Calculated properties

r2SCAN+rVV10 with HSE06 band edges run on CsErCdTe3 in Cmcm, no. 63, substitutional Zr impurity at the Er site (Zr(Er)), growth conditions most conducive to defect formation finished: formation energy with the Fermi level at midgap = 0.54 eV
r2SCAN with HSE06 band edges run on tetragonal perovskite barium titanium oxide, substitutional Cu impurity at the Ti site (Cu(Ti)), growth conditions most conducive to defect formation (remark: further charges may be stable; By its imaginary polar vibration the perfect crystal would distort at 0 K, and these numbers are for the undistorted form) finished: formation energy with the Fermi level at midgap = 0.19 eV